Calculated properties

C₄H₁₀BaN₈O₆ (space group P1̄) by r2SCAN+rVV10 => stiffness coefficient c24 -2.6 GPa, stiffness coefficient c25 4.4 GPa, stiffness coefficient c26 -14.9 GPa, stiffness coefficient c34 -0.1 GPa, stiffness coefficient c35 18.1 GPa, stiffness coefficient c36 2.2 GPa
Zn2TeO5 (space group C2/c), at 600 K by DFT (r2SCAN) => frequency ω at which the normalized cumulative κ_L reaches 50% 66 cm⁻¹, frequency ω at which the normalized cumulative κ_L reaches 90% 385 cm⁻¹
Cd₂TlK₂F₇ (space group I4/mmm) by hybrid DFT (HSE06) => calculated min. direct gap 6.04 eV, calculated band gap with SOC 5.68 eV, calculated minimum direct band gap with spin-orbit coupling 5.79 eV
MgZnSe2 (space group P3m1), Zn on Se's site, site 1a at 0 0 0.62, in the growth that favours it most by r2SCAN+rVV10 with HSE06 band edges (remark: further charges may be stable) => E_form (E_F at midgap) 2.57 eV
MoZnO₄ (space group P2₁/c), biaxial ε_∥ = -1.5%, (001) plane by HISS => calculated VBM–CBM gap 6.53 eV [measured: unstrained MoZnO4 (wolframite, P2/c): band gap 3.22 eV]
Tl₂TaTi₃C₂ (space group P3m1), under 3 GPa pressure by PBEsol+DMFT => calculated VBM–CBM gap 0.00 eV
Cs6SCl2 (space group Pnnm) by r2SCAN+rVV10 => 3p-projected local density of states at the Fermi level per eV per sulfur atom 0.030, 3p-projected local density of states at the Fermi level per eV per chlorine atom 0.011
BiSc₂ (space group I4/mmm) by DFT (r2SCAN) => local magnetic moment on Bi -0.04 μ_B
V2Ni3Ir4 (space group C2/m) by DFT (r2SCAN) => number of 3d electrons per vanadium atom in filled states 3.8, band center ε_3d − E_F of occupied V states -2.54 eV, number of 3d electrons per nickel atom in filled states 8.8, band center ε_3d − E_F of occupied Ni states -2.11 eV, number of 5d electrons per iridium atom in filled states 7.9, band center ε_5d − E_F of occupied Ir states -3.70 eV
Cs4K3Au3O2 (space group Immm) by DFT (r2SCAN) => volume 36.3 Å³ per atom
Ni₂TmP₂ (space group I4/mmm) by DFT (r2SCAN) => electric field gradient V_zz at Ni 1.16 ×10²¹ V/m², Ni quadrupolar asymmetry parameter η_Q 0.00, magnitude of C_Q(Ni) 4.53 MHz, highest zero-field quadrupole resonance frequency of the Ni nuclei 2.26 MHz, electric field gradient V_zz at P 5.94 ×10²¹ V/m², P quadrupolar asymmetry parameter η_Q 0.00
GaAlHgSe₂ (space group C2/m) by DFT (r2SCAN) => hole effective mass (harmonic mean over directions) 0.521 m₀, modulus of rigidity (Hill average) 10.48 GPa, Hill-averaged Young's modulus 26.69 GPa, frequency of the highest optical mode at Γ in the computed cell 398.8 cm⁻¹, E_mix (ref. HgGa₂Se₂ and HgAl₂Se₂, both C2/m) -16.76 meV per atom, polycrystalline Poisson's ratio ν (Hill average) 0.273
GaP, N migration by the interstitial mechanism, zinc-blende, charge 0, unpaired electrons: 1 by RPA+ on r2SCAN's orbitals (remark: r2SCAN's gap at that k-point is only 0.34 eV in one structure, and the RPA is unsure at small gaps; The program warned of lost_moment) => migration barrier in all three dimensions 1.53 eV
NpTl₃Br₇ (space group Cm) by r2SCAN+rVV10 => hole effective density of states (Nv) at 300 K 1.2e+20 per cm³, energy separation to the next valence band of the same spin 0.01 eV, energy separation between the spin-up and spin-down valence-band maxima 0.10 eV
Pd₄La₃Ge₄ (space group Immm) by r2SCAN+rVV10 => net magnetic moment μ 0.00 μ_B/atom
ZnPd₃ (space group P6₃/mmc) by DFT (r2SCAN) => reflectance (λ = 450 nm) 55 %, reflectance (λ = 550 nm) 57 %, reflectance (λ = 633 nm) 60 %, reflectance (λ = 650 nm) 61 %
ZnGaInO₄ (space group Cm) by DFT (r2SCAN) => density 6.352 g/cm^3, average distance from each atom to its closest neighbor 1.986 Å, average distance between Zn and its 4 nearest neighbours 1.992 Å [measured: ZnGaInO4 (R-3m): density 6.1 g/cm³ (single crystal, epitaxial film, X-ray reflectivity)]
CuPt₃Sr₂Sb₄ (space group P4̄m2) by DFT (r2SCAN) => ρλ along the worst axis 31.1 ×10⁻¹⁶ Ω m²
AgCuZrSe3 (space group P21/m) by DFT (r2SCAN) => mean Bader basin volume V_Bader of Ag 20.9 Å³, mean Bader basin volume V_Bader of Cu 13.4 Å³, mean Bader basin volume V_Bader of Zr 13.4 Å³, mean Bader basin volume V_Bader of Se 27.8 Å³
AlGa₂Tl₂As₅ (space group R3m) by mTASK => average DOS within approximately ±0.2 eV of the Fermi level 0.019 states/eV per atom
NbAg₂₄P₇Se₃₂ (space group Cm) by r2SCANh => net magnetic moment μ 0.00 μ_B/atom
TiK₂O₃ (space group Cmcm), Vac(O) center, reduced coordinates (0.37, 0, 0), position 8e by r2SCAN with HSE06 band edges (remark: further charges may be stable) => PL band width W(300 K) for hole capture by the +1 state 0.71 eV
C₅N₄ (space group R3c) by HSE06+D3 => calculated VBM–CBM gap 7.66 eV
Al₂Zn₂MgSr (space group P3̄m1) by DFT (r2SCAN) => 4d-projected local density of states at the Fermi level per eV per strontium atom 0.61, 3d-projected local density of states at the Fermi level per eV per zinc atom 0.011, 3p-projected local density of states at the Fermi level per eV per aluminum atom 0.47
SiTe₄O₄F₂₀ (space group I4̄), (001)-oriented surface by r2SCAN+rVV10 => γ_surf 0.08 J m-2
Ag3NbS4 (space group P-43m), holes by HSE06 + spin-orbit coupling => S at carrier concentration 1e+18 cm⁻³ and T = 900 K 738 uV/K, S at carrier concentration 1e+19 cm⁻³ and T = 900 K 540 uV/K, S at carrier concentration 1e+20 cm⁻³ and T = 900 K 343 uV/K, S at carrier concentration 1e+21 cm⁻³ and T = 900 K 156 uV/K
TiV (space group P4/nmm), (001) surface, 12.9 Å film by DFT (r2SCAN) => E_vac − E_F 3.41 eV
In₂PtMg₃La₃ (space group P6̄2m) by DFT (r2SCAN) => d_NN(Mg–Pt) 2.96 Å, d_NN(La–Pt) 3.01 Å, d_NN(Mg–In) 3.05 Å
La2IrO5 (space group I4/m) by DFT (r2SCAN) => mean local plus induced spin moment per Ir atom 2.56 μ_B
Zn₄PdIr (space group C2/m) by DFT (r2SCAN) => unscreened free-electron (Drude) plasma energy 6.30 eV, minimum unscreened ħω_p over polarizations 5.43 eV, lowest plasmon energy 14.91 eV, −Re(ε)/Im(ε) at a wavelength of 633 nm 0.58, solar absorptance of an opaque sample 35 %, visible transmittance T_vis at a film thickness of 10 nm 35 %
InAsTe₃ (space group R3m) by DFT (r2SCAN) => net magnetic moment μ 0.00 μ_B/atom
InTe (space group R3̄m) by r2SCAN+rVV10 => root-mean-square displacement of In along one axis at 298 K 0.147 Å, root-mean-square displacement of Te along one axis at 298 K 0.141 Å